Simulation summary

compound, symmetry, system, functional, remark, result, experimental value
tetragonal CrNbN, P4/nmm, sheared by +1.5% between the [100] and [001] axes, PBEsol+DMFT, -, electronic heat capacity coefficient γ 3.225 mJ/(mol K²), -
monoclinic gallium vanadate (GaVO₄), C2/m, -, "a learned potential, harmonic, at constant volume, on a structure that the potential relaxed and DFT didn't", -, harmonic heat capacity at 298 K by a learned potential 108.0 J/(mol K), -
orthorhombic MoHoB₄, Pbam, -, r²SCAN, -, isochoric heat capacity (50 K) 10.8 J/(mol K); isochoric heat capacity (100 K) 31.8 J/(mol K); isochoric heat capacity (200 K) 69.6 J/(mol K); isochoric heat capacity (298 K) 97.2 J/(mol K); isochoric heat capacity (600 K) 132.0 J/(mol K); isochoric heat capacity (1000 K) 142.8 J/(mol K), -
NiPTe, P3m1, -, PBEsol+DMFT, -, electronic heat capacity coefficient γ 2.979 mJ/(mol K²), -
orthorhombic ZnMn₂Hf₂, Immm, -, PBEsol+DMFT, -, electronic heat capacity coefficient γ 16.000 mJ/(mol K²), -
hexagonal VTaB₄, P6/mmm, -, PET-OMAD-S (machine-learned potential), -, entropy at 298.15 K 82.26 J/(mol K), -
monoclinic AgCoTe₄, P2/m, external pressure of 0.5 GPa, PBEsol+DMFT, -, electronic heat capacity coefficient γ 6.918 mJ/(mol K²), -
monoclinic ScAgBaS₃, P2₁/m, -, r²SCAN, -, isochoric heat capacity (50 K) 46.2 J/(mol K); isochoric heat capacity (100 K) 93.0 J/(mol K); isochoric heat capacity (200 K) 129.6 J/(mol K); isochoric heat capacity (298 K) 139.8 J/(mol K); isochoric heat capacity (600 K) 147.0 J/(mol K); isochoric heat capacity (1000 K) 148.8 J/(mol K), -
cubic Zn₂₀Ir₂U, Fd3̄m, -, r²SCAN, -, energy above hull 0.0 meV/atom; cohesive energy 2.34 eV/atom; states at Fermi level 0.26 per eV per atom; unenhanced Sommerfeld coefficient 14.0 mJ/(mol K²); density 9.14 g/cm³; formation energy with spin-orbit coupling -0.199 eV/atom, Sommerfeld coefficient = 400 mJ/(mol K²)
fluorite-type mercuric fluoride (HgF2), -, -, PBEsol, doubtful, mean linear thermal expansion coefficient at 300 K 25.75 10⁻⁶/K; mean Grüneisen parameter at 300 K 2.914; heat capacity at constant pressure at 300 K 74.04 J/(mol K), -
trigonal Ti₆O, P3̄1m, -, r²SCAN, -, vibrational entropy (50 K) 7.0 J/(mol K); vibrational entropy (100 K) 38.5 J/(mol K); vibrational entropy (200 K) 111.3 J/(mol K); vibrational entropy (298 K) 168.0 J/(mol K); vibrational entropy (600 K) 281.4 J/(mol K); vibrational entropy (1000 K) 368.9 J/(mol K), -
tetragonal NiCuYBaO₅, P4mm, -, PBEsol+DMFT, -, electronic heat capacity coefficient γ 32.553 mJ/(mol K²), -
Co2Ni2Cu3, Imm2, -1% uniaxial strain along [001], PBEsol+DMFT, -, electronic heat capacity coefficient γ 121.10 mJ/(mol K²), -
quaternary Heusler AlCoFeV, -, -, r²SCAN, -, energy above hull 11 meV/atom; cohesive energy 4.75 eV/atom; states at Fermi level 0.35 per eV per atom; unenhanced Sommerfeld coefficient 3.28 mJ/(mol K²); density 6.80 g/cm³, -
orthorhombic CaBaGe, Pnma, -, r²SCAN, -, isochoric heat capacity (50 K) 36.3 J/(mol K); isochoric heat capacity (100 K) 59.4 J/(mol K); isochoric heat capacity (200 K) 70.2 J/(mol K); isochoric heat capacity (298 K) 72.6 J/(mol K); isochoric heat capacity (600 K) 74.4 J/(mol K); isochoric heat capacity (1000 K) 74.7 J/(mol K), -
Th3P4-type La₃Te₄, -, -, r2SCAN+rVV10, -, energy above hull 1 meV/atom; cohesive energy 5.11 eV/atom; states at Fermi level 0.89 per eV per atom; unenhanced Sommerfeld coefficient 14.63 mJ/(mol K²); density 6.84 g/cm³; formation energy with spin-orbit coupling -1.864 eV/atom, -
Co2Ag2Cu, I4mm, -, PBEsol+DMFT, -, electronic heat capacity coefficient γ 99.55 mJ/(mol K²), -
orthorhombic Cu₅Pt₆Zr, Cmmm, -, r²SCAN, -, energy above hull 37 meV/atom; cohesive energy 5.39 eV/atom; states at Fermi level 0.36 per eV per atom; unenhanced Sommerfeld coefficient 10.1 mJ/(mol K²); density 15.38 g/cm³; formation energy with spin-orbit coupling -0.427 eV/atom, -
orthorhombic lithium metasilicate (Li₂SiO₃), Cmc2₁, -, "r2SCAN, harmonic", -, ratio of the lowest phonon gap's upper edge to its lower (1 if there is no gap) by r2SCAN 1.11; zero-point energy by r2SCAN 90.8 meV per atom; vibrational entropy at 298 K by r2SCAN 78.0 J/(mol K), standard entropy = 19.08 cal/(mol K) (298 K)
orthorhombic PtCuAsSe₂, Cmc2₁, -, r²SCAN, -, energy above hull 0.0 meV/atom; cohesive energy 3.91 eV/atom; states at Fermi level 0.10 per eV per atom; unenhanced Sommerfeld coefficient 1.15 mJ/(mol K²); density 8.38 g/cm³; formation energy with spin-orbit coupling -0.405 eV/atom, -
rhombohedral ZnNiPdLa, R3m, -, PBEsol+DMFT, -, electronic heat capacity coefficient γ 5.628 mJ/(mol K²), -
Lu2ZrRh, P4/mmm, -, PBEsol+DMFT, -, electronic heat capacity coefficient γ 10.096 mJ/(mol K²), -
monoclinic Au₃BiO₆, C2/m, -, r²SCAN, -, isochoric heat capacity (50 K) 54 J/(mol K); isochoric heat capacity (100 K) 104 J/(mol K); isochoric heat capacity (200 K) 164 J/(mol K); isochoric heat capacity (298 K) 197 J/(mol K); isochoric heat capacity (600 K) 233 J/(mol K); isochoric heat capacity (1000 K) 243 J/(mol K), -
orthorhombic Sn₃In₂Ba₃, Cmcm, -, r²SCAN, -, energy above hull 43 meV/atom; cohesive energy 3.28 eV/atom; states at Fermi level 0.23 per eV per atom; unenhanced Sommerfeld coefficient 4.32 mJ/(mol K²); density 5.90 g/cm³; formation energy with spin-orbit coupling -0.699 eV/atom, -
tetragonal Pt₆NbLi, P4/mmm, -, r²SCAN, -, energy above hull 23 meV/atom; cohesive energy 5.89 eV/atom; states at Fermi level 0.66 per eV per atom; unenhanced Sommerfeld coefficient 12.48 mJ/(mol K²); density 17.64 g/cm³; formation energy with spin-orbit coupling -0.607 eV/atom, -
tetragonal Ga₂Y₄C, I4/mmm, -, r²SCAN, -, energy above hull 102 meV/atom; cohesive energy 4.81 eV/atom; states at Fermi level 0.08 per eV per atom; unenhanced Sommerfeld coefficient 1.33 mJ/(mol K²); density 5.00 g/cm³, -
orthorhombic CuCo₅, Amm2, -, r²SCAN, -, energy above hull 76 meV/atom; cohesive energy 4.51 eV/atom; states at Fermi level 0.68 per eV per atom; unenhanced Sommerfeld coefficient 9.60 mJ/(mol K²); density 9.18 g/cm³, -
orthorhombic CoFe₂B₂, Immm, external pressure of 5 GPa, PBEsol+DMFT, -, electronic heat capacity coefficient γ 39.830 mJ/(mol K²), -
PdCu6Au, P4/mmm, -, r²SCAN, -, energy above hull 0.0 meV/atom; cohesive energy 3.94 eV/atom; states at Fermi level 0.24 per eV per atom; unenhanced Sommerfeld coefficient 4.48 mJ/(mol K²); density 11.2 g/cm³; formation energy with spin-orbit coupling -0.086 eV/atom, -
BaCu2Ga2, I4/mmm, -, r²SCAN, -, energy above hull 76 meV/atom; cohesive energy 3.37 eV/atom; states at Fermi level 0.41 per eV per atom; unenhanced Sommerfeld coefficient 4.85 mJ/(mol K²); density 6.21 g/cm³, -
Cu₆Sn₅ with 4/12 of the Cu sublattice occupied by Ag and 5/10 of the Sn sublattice by In, -, -, r²SCAN, -, volume change on forming from the elements -3.48 %; heat of formation -0.0332 eV/atom; energy above competing phases 0.016 eV/atom, -
In2GeSe, I-42d, -, r2SCAN+rVV10, -, volume at 300 K 29.39 Å³/atom; density at 300 K 5.39 g/cm³; static bulk modulus 50 GPa; bulk modulus at 0 K 50 GPa; bulk modulus at 300 K 49 GPa; heat capacity at constant pressure at 300 K 96.0 J/(mol K), -